{"compound": "tetragonal Sc4HfAg3", "space_group": "P4/mmm, tetragonal", "system": "(001)-oriented surface, Sc termination above Ag and Sc", "method": "r2SCAN meta-GGA", "WF [eV]": 3.44}
{"compound": "rhombohedral Ge2SeS", "space_group": "R3m, rhombohedral", "method": "r2SCAN+rVV10", "mass density [g cm⁻³]": 4.74, "energy relative to the most stable decomposition products [meV per atom]": 22, "cohesive energy [eV atom⁻¹]": 3.72}
{"compound": "rhombohedral La3Ni2Pt7", "space_group": "R-3m, rhombohedral", "method": "r2SCAN meta-GGA", "Drude plasma frequency [eV]": 2.87, "r.m.s. Fermi speed [×10⁵ m/s]": 3.27, "ρ0λ product [×10⁻¹⁶ Ω m²]": 20.7, "lowest plasma frequency ωp [eV]": 2.56, "maximum plasma frequency [eV]": 3.01, "resistivity–mean free path product along the best axis [×10⁻¹⁶ Ω m²]": 19.3}
{"compound": "monoclinic Eu2O2(SO4)", "space_group": "C2/c, monoclinic", "method": "r2SCAN0", "calculated Eg^dir [eV]": 4.42}
{"compound": "triclinic Fe15Ge8O36", "space_group": "P-1, triclinic", "method": "HSE06 hybrid DFT", "calculated Eg [eV]": 1.41}
{"compound": "monoclinic Cu2HfTe3", "space_group": "C2/m, monoclinic", "system": "calculated at 300 K", "method": "r2SCAN meta-GGA", "κL ∥ a (within one 100 nm grain) [W/m-K]": 1.2, "κL ∥ b (within one 100 nm grain) [W/m-K]": 2.2, "c-axis κph within one 100 nm crystallite [W/m-K]": 0.93}
{"compound": "tetragonal MgPdAu2", "space_group": "P4/mmm, tetragonal", "method": "r2SCAN meta-GGA", "Drude plasma frequency [eV]": 5.79, "r.m.s. Fermi speed [×10⁵ m/s]": 10.7, "ρ0λ product [×10⁻¹⁶ Ω m²]": 16.6, "lowest plasma frequency ωp [eV]": 4.30, "maximum plasma frequency [eV]": 6.41, "resistivity–mean free path product along the best axis [×10⁻¹⁶ Ω m²]": 13.8}
{"compound": "tetragonal La2TiPd3Sb4", "space_group": "P-4m2, tetragonal", "method": "r2SCAN+SOC", "m_orb(Ti) for M ∥ c [μ_B]": -0.013}